DFT results

According to r²SCAN, the Si 2p core level of Ba₃Si₂B₆O₁₆ (space group #2) (reference: silicon, in space group 227) has a core-electron binding energy (CEBE) measured from the VB top of 100.23 eV, a core-level ΔEb of 1.44 eV, an initial-state contribution to the binding energy shift of -0.93 eV and a screening contribution to the core-level shift of 2.37 eV.
At the r2SCAN+rVV10 with HSE06 band edges level, a chlorine monovacancy (V_Cl) in elpasolite Cs₂NaErCl₆ shows a N_unpaired (q = +1) of 0.00, a N_unpaired (q = 0) of 1 and a N_unpaired (q = -1) of 0.00.
At the r²SCAN level, a (0001)-oriented surface of La₅Se₄I (space group #166) shows a work function φ of 3.44 eV.
According to r²SCAN, TiPtZnAl (space group #216) has a free-carrier plasma frequency of 4.06 eV, a Fermi velocity vF (rms) of 4.26 ×10⁵ m/s and an interconnect figure of merit ρλ of 13.7 ×10⁻¹⁶ Ω m².